First-principles data

Within r2SCAN+rVV10 with HSE06 band edges, the cubic NaCl (100)/trigonal Te (10-10) heterojunction is found to have a valence band lineup (NaCl measured from Te) of -2.91 eV and a conduction band lineup (NaCl measured from Te) of 3.36 eV.
P63/mmc MoSe2(0001) on Pm-3m CsCl(100), fit 3 was studied in r2SCAN+rVV10 with HSE06 band edges, where its valence band lineup (MoSe2 measured from CsCl) equals -0.394 eV and its conduction band lineup (MoSe2 measured from CsCl) equals -5.58 eV.